First-principles data

* Cu10Au2In3Bi (space group Pmmm): MACE-MPA-0 (machine-learned potential) ΔHf 0.07 eV atom⁻¹
* WMg₃O₅ (space group C2/m, #12): r2SCAN+U ΔHf -2.56 eV atom⁻¹
* Cs3K2HgF9 (space group P-3m1): r2SCAN ΔHf -2.36 eV atom⁻¹
* Pr6Zn5 (space group I4/mmm): r2SCAN ΔHf -0.29 eV atom⁻¹
* AuTi₄C₂Sb (space group P6̄m2, #187): vdW-DF-cx ΔHf -0.75 eV atom⁻¹
* Co₅Rh (space group P4/mmm, #123): TM (remark: doubtful: it includes the strain energy of another functional's geometry) ΔHf 0.05 eV atom⁻¹
* NbInO₄ (space group I4̄m2, #119): PBEsol ΔHf -2.26 eV atom⁻¹
* AlCu₂Ni₂ (space group I4/mmm, #139): LDA (remark: doubtful: it includes the strain energy of another functional's geometry) ΔHf -0.29 eV atom⁻¹
* SnCaNa₂Cl₆ (space group R3, #146): LDA ΔHf -1.90 eV atom⁻¹
* MoₓV₁₋ₓSi₂ (x = 0.238) (space group P6₂22, #180), substitutionally disordered alloy: r2SCAN ΔHf -0.46 eV atom⁻¹
* LiAgCeBr6 (space group P-31c): r2SCAN+rVV10 ΔHf -1.45 eV atom⁻¹
* Mn₃AgI₈ (space group C2/m, #12): r2SCAN+U+rVV10 ΔHf -0.66 eV atom⁻¹
* GaNaSe₂ (space group I4̄2d, #122): TM ΔHf -0.86 eV atom⁻¹
* C₁₂H₇N₃OS (space group Cc, #9): r2SCAN+rVV10 ΔHf 0.04 eV atom⁻¹
* ScSbS (space group P21/m): r2SCAN ΔHf -1.38 eV atom⁻¹
* Mg2Ni3Ge (space group R-3m): r2SCAN ΔHf -0.35 eV atom⁻¹
* A15 Nb3Pt (space group Pm-3n): TPSS (remark: doubtful: it includes the strain energy of another functional's geometry) ΔHf -0.40 eV atom⁻¹
* NpFeC2 (space group Amm2): r2SCAN ΔHf -0.15 eV atom⁻¹
* Ru₁₁Mn₄V₉ (space group Cmmm, #65): r2SCAN ΔHf -0.33 eV atom⁻¹
* CrGaCl₂F (space group P4/mmm, #123): r2SCAN+U ΔHf -1.48 eV atom⁻¹
* antifluorite Li2Se (space group Fm-3m): BEEF-vdW ΔHf -1.29 eV atom⁻¹; vs observed: formation enthalpy = -96 kcal/mol, or -1.39 eV/atom (298 K)
* RbIBr₂ (space group R3̄m, #166): PBEsol+D4 ΔHf -1.22 eV atom⁻¹
* Li7SbO6 (space group R3): r2SCAN ΔHf -2.00 eV atom⁻¹
* TlBaLiSb₂ (space group I4̄m2, #119): LAK (remark: doubtful: it includes the strain energy of another functional's geometry) ΔHf -0.55 eV atom⁻¹